Computed values

compound; symmetry; functional; result
FeRuB2; Imm2; LDA; cell volume (Z = 2) 72.89 Å³
CsCl-type iron monoaluminide; -; HSE06; "unit cell volume 22.82 Å³; number of formula units Z 1; volume per atom 11.41 Å³"
Ca3Sn2Sb2Te2; P-3m1; r2SCAN+rVV10; unit cell volume (9 atoms) 280.2 Å³
Y2Al3Si2; C2/m; r2SCAN+D3(BJ); "volume of the unit cell 262.0 Å³; number of atoms in the cell 14"
Pt2AuZn; P4/mmm; r2SCAN; "conventional cell volume 61.40 Å³; number of formula units Z 1"
Na3BS3; P-62c; PBE; "unit cell volume (14 atoms) 313.2 Å³; volume per atom 22.37 Å³"
SnGe2C4Si; Aem2; r2SCAN; "cell volume 398.2 Å³; number of atoms in the cell 32; volume per atom 12.44 Å³"
Sc2AlIn3N6; Cm; r2SCAN; "unit cell volume 341.6 Å³; number of formula units Z 2"